Simulation summary

[PBE0] m-ZrO2, Hf–Ge defect pair (HfZr–GeZr): pair binding energy for Ge_{Zr}[+1] + Hf_{Zr}[0] ⇌ (Ge_{Zr}-Hf_{Zr})[+1] (positive = bound) = 0.02 eV, pair binding energy for Ge_{Zr}[0] + Hf_{Zr}[0] ⇌ (Ge_{Zr}-Hf_{Zr})[0] (positive = bound) = 0.01 eV, pair binding energy for Ge_{Zr}[-2] + Hf_{Zr}[0] ⇌ (Ge_{Zr}-Hf_{Zr})[-2] (positive = bound) = 0.02 eV
[PBE0] α-quartz SiO2, H–Mg defect pair (H_{i}–Mg_{Si}): pair binding energy for Mg_{Si}[-1] + H_{i}[+1] ⇌ (Mg_{Si}-H_{i})[0] (positive = bound) = 2.41 eV, pair binding energy for Mg_{Si}[-2] + H_{i}[+1] ⇌ (Mg_{Si}-H_{i})[-1] (positive = bound) = 3.50 eV
[HSE06] monoclinic HfO2, W–Ba defect pair (WHf–BaHf) (remark: the host may rearrange around Ba_Hf–W_Hf(+3); the host may rearrange around Ba_Hf(+1); a lower state of Ba_Hf(+1) may be missing): pair binding energy for Ba_{Hf}[+1] + W_{Hf}[+2] ⇌ (Ba_{Hf}-W_{Hf})[+3] (positive = bound) = -0.54 eV
[HSE06] alpha-Al2O3, H–vacancy defect pair (H_{i}–Vac_{O}): pair binding energy for Fermi level at the valence band maximum (positive = bound) = -0.06 eV, pair binding energy for Fermi level at the conduction band minimum (positive = bound) = 0.63 eV, pair binding energy for neutral defects (positive = bound) = 2.49 eV